Calculated properties

Q: What does hybrid DFT (HSE06) give for Mn5S6 (P-31c)?
A: The calculated band gap is 0.0 eV.

Q: What does r2SCAN+rVV10 give for Pmn21 Cu2CdGeS4(010) on Pmn21 Cu2CdSiSe4(010)?
A: The work of separation (WoS) is 0.70 J m-2, the shortest film–substrate distance is 2.27 Å and the interface dipole potential is 0.04 eV.

Q: What does DFT (r2SCAN) give for AuPt2Zn (P4/mmm)?
A: The V/N is 15 Å³ per atom.

Q: What does r2SCAN+rVV10 give for a film of hexagonal CdSe (10-10) on orthorhombic FeP2 (010)?
A: The work of separation (WoS) is 0.60 J m-2, the shortest film–substrate distance is 2.33 Å and the interface dipole potential is -0.57 eV.